Calculated properties

Formula & Symmetry & Functional & Remark & Self-trapping energy of the electron polaron [eV] \\
\hline
NaBiO3 & Cmcm & r2SCAN & no self-trapped carrier was found & 0.00 \\